Simulation summary

- diiron carbide (Fe2C) (Pbcm): r2SCAN (remark: another spin order may be lower) net magnetic moment 3.82 μB per formula unit
- V5Ge3B (P63/mcm): r2SCAN net magnetic moment 0.00 μB per formula unit